Computed values

r2SCAN run on CoCsC4O4 [I-4] finished: formation energy = -0.9 eV per atom
LDA run on Zn2Rh5Ti [I4/mmm] (remark: doubtful: it includes the strain energy of another functional's geometry) finished: formation energy = -0.5 eV per atom
PBEsol run on VMnInBr6 [P312] finished: formation energy = -0.9 eV per atom
HSE06 run on Li2Mo2O5(SeO3)2 [Pmn21] finished: formation energy = -1.6 eV per atom